TaMn (No. 166); r2SCAN; volume of the unit cell (hexagonal axes, 78 atoms) 1179 Å³
Mn<sub>4</sub>Pd<sub>3</sub>Ni (No. 123); r2SCAN; volume of the unit cell (Z = 1) 115.0 Å³
CaLaNi<sub>2</sub>As<sub>2</sub> (No. 164); r2SCAN+rVV10; volume of the unit cell (Z = 1) 118.0 Å³; volume per atom 19.66 Å³
ScIrSb (No. 189); r2SCAN; volume of the unit cell 170.6 Å³; number of atoms in the cell 9
CsZr<sub>2</sub>N<sub>3</sub> (No. 139); r2SCAN; volume of the unit cell (Z = 2) 198.5 Å³
Ga2SbP (P-4m2); PBE+D3; volume of the unit cell 99.67 Å³; number of atoms in the cell 4
ordered Ti<sub>2</sub>Ge<sub>0.5</sub>Si<sub>0.5</sub>C (No. 187); PET-OMat-S (machine-learned potential); volume of the unit cell 105.6 Å³; number of atoms in the cell 8
cubic germanium telluride (No. 225); LDA; volume of the unit cell (8 atoms) 208.1 Å³
HoB2 (P6/mmm); B3LYP; volume of the unit cell (3 atoms) 36.18 Å³
TmWIr<sub>8</sub> (No. 83); r2SCAN; volume of the unit cell 151.5 Å³; number of atoms in the cell 10
platinum silicide (PtSi) (No. 198); MACE-MPA-0 (machine-learned potential); volume of the unit cell 118.7 Å³; number of formula units Z 4; volume per atom 14.84 Å³
ReSTe (No. 187); rev-vdW-DF2; volume of the unit cell 126.5 Å³; number of atoms in the cell 6
molysite (FeCl3) (R-3); r2SCAN+U; volume of the unit cell (hexagonal axes, 24 atoms) 593.0 Å³
hcp cadmium (No. 194); r2SCAN+D3(BJ); volume of the unit cell 41.85 Å³; number of atoms in the cell 2
Sr<sub>2</sub>CoSbN (No. 123); r2SCAN; volume of the unit cell 115.6 Å³; number of formula units Z 1
TaNb3Au2 (Imma); PBEsol; volume of the unit cell (24 atoms) 416.4 Å³